Calculated properties

We ran HISS on LaTiNO2 in I212121 and found that its cell volume is 240.9 Å³ and its number of atoms in the cell is 20.
We ran PET-OMAD-S (machine-learned potential) on rock-salt SnSe in Fm-3m and found that its volume of the conventional unit cell (8 atoms) is 210.2 Å³ and its volume per atom is 26.28 Å³.
We ran PBE on CdO₆Zn₅ in #156 and found that its cell volume V is 157.3 Å³ and its number of formula units Z is 1.
We ran r2SCAN on N₈TiV₃Zr₂ in #8 and found that its unit cell volume (28 atoms) is 276.7 Å³ and its volume per atom is 9.883 Å³.
We ran PET-OMat-S+D3(BJ) (machine-learned potential) on N₂SiSr in #14 and found that its unit cell volume is 217.2 Å³ and its number of formula units Z is 4.
We ran PBEsol on As₂GaIn₃N₂ in #8 and found that its unit cell volume is 314.6 Å³ and its number of atoms in the cell is 16.
When NbTa₄W₅ in #65 is calculated with HSE06, the volume of the unit cell (20 atoms) is 334.5 Å³.
When GeIrRu in #194 is calculated with PW91, the unit cell volume (6 atoms) is 87.30 Å³.
When Co₂PdPtSn₂ in #156 is calculated with r2SCAN, the unit cell volume (6 atoms) is 94.83 Å³ and the volume per atom is 15.81 Å³.
When Cs₃H₄KS₂Se₂ in #1 is calculated with r2SCAN, the cell volume V is 371.9 Å³ and the number of atoms in the cell is 12.
When fluorite-type radium difluoride is calculated with r2SCAN, the volume of the unit cell (12 atoms) is 261.0 Å³.
When Cd₂S₃Zn in #9 is calculated with r2SCAN, the unit cell volume (24 atoms) is 559.0 Å³.
We ran r²SCAN+rVV10 on As₆Ce₂Sr₃U in #12 and found that its unit-cell volume is 679.7 Å³ and its number of atoms in the cell is 24.
When NiAs-type PtSn in #194 is calculated with B3LYP, the conventional cell volume (4 atoms) is 85.12 Å³.
We ran HSEsol+SOC on tritin tetranitride (Sn₃N₄) in #62 and found that its cell volume V is 344.4 Å³, its number of atoms in the cell is 28 and its volume per atom is 12.30 Å³.
We ran MACE-MPA-0 (machine-learned potential) on CsKNa₂Te₂ in #164 and found that its cell volume V is 229.4 Å³ and its number of formula units Z is 1.
When CrNi5Zn4 in P4/mmm is calculated with r2SCAN, the conventional cell volume (10 atoms) is 116.1 Å³.
When Co₃Cu₅Ni₆ in #8 is calculated with EAM (force field), the unit cell volume is 318.1 Å³ and the number of formula units Z is 2.
When LaRbSiTe₄ in #11 is calculated with r²SCAN+rVV10, the unit cell volume is 511.8 Å³ and the number of formula units Z is 2.
When C₃GeSr in #191 is calculated with r2SCAN, the unit cell volume (10 atoms) is 152.4 Å³.
When BaGe₂In₄ in #136 is calculated with PET-OMat-S (machine-learned potential), the unit cell volume is 393.2 Å³, the number of atoms in the cell is 14 and the volume per atom is 28.09 Å³.
When Co₃Cr₂MoTa₆ in #71 is calculated with HSE06, the unit cell volume is 360.5 Å³ and the number of atoms in the cell is 24.
We ran MACE-MPA-0+D3(BJ) (machine-learned potential) on S₃SeSn₂ in #8 and found that its unit cell volume (12 atoms) is 276.0 Å³.
We ran r2SCAN on CdMg₂O₂S in #8 and found that its cell volume V (24 atoms) is 380.3 Å³.
When Na₂S₄SnZn in #121 is calculated with SCAN, the cell volume V is 393.0 Å³ and the number of formula units Z is 2.
We ran r2SCAN on CoIn₄La₂Ru₃ in #115 and found that its conventional cell volume (Z = 1) is 220.4 Å³ and its volume per atom is 22.04 Å³.
We ran r²SCANh on FHfN in #14 and found that its unit cell volume (12 atoms) is 148.1 Å³.
We ran PBEsol on Nb₁₁Ta in #10 and found that its unit cell volume (Z = 1) is 210.2 Å³ and its volume per atom is 17.52 Å³.
We ran r2SCAN on AuBa₂Pd in #225 and found that its unit cell volume is 484.0 Å³ and its number of atoms in the cell is 16.
We ran r2SCAN on Cs3Sn2Br7 in I4/mmm and found that its unit-cell volume is 1005 Å³ and its number of atoms in the cell is 24.
We ran r2SCAN on Nb2BeSi3 in Amm2 and found that its cell volume V (12 atoms) is 170.3 Å³.
We ran r²SCAN+rVV10 on MnFe6Co in I4/mmm (remark: doubtful) and found that its conventional cell volume is 188.8 Å³ and its number of formula units Z is 2.